First-principles data

NaLiPbF6 (P-31c) by DFT (r2SCAN) → me* 1.10 m_e
TaNi14Sn (P4/mmm) by DFT (r2SCAN) → DOS at the Fermi level (SOC included) 1.08 per eV per atom
calcium zinc oxysulfide (P6_3mc), S vacancy, in the growth that favours it most by r2SCAN with HSE06 band edges → formation energy (EF = Eg/2) 1.64 eV
Co3PdPt4 (Cmmm) by DFT (r2SCAN) → nearest-neighbour Co–Pt distance 2.62 Å, nearest-neighbour Pd–Pt distance 2.71 Å